Calculated properties

Ba2MgPtO6 [Fm-3m], neutral O vacancy, 30-atom cell, from the pure elements; DFT (PBEsol); formation energy: 2.07 eV